We ran hybrid DFT (HSE06) on Ba16Hf3Ti12SiO48 (I4mm) and found that its magnetic moment is 0.00 μB/formula unit.
We ran hybrid DFT (HSE06) on La7YO12 (P3m1) and found that its total spin moment per formula unit is 0.00 μB.
When wurtzite-stannite Cu2CdSiS4 is calculated with hybrid DFT (HSE06), the magnetic moment per formula unit is 0.00 μB.
We ran r²SCAN+rVV10 on Hg2Cd3SeS4 (I-4m2) and found that its total spin moment is 0.00 μB/formula unit.